DFT results

| crystal | symmetry | system | functional | min(ET − EV, EC − ET) for the deepest defect level [eV] | EC − ED [eV] | dopant acceptor level above the VBM [eV] |
|---|---|---|---|---|---|---|
| tetragonal In2TeSe4 | I4/m | Sb_Te | r²SCAN+rVV10, against HSE06's band edges | 1.00 | 1.00 | 1.65 |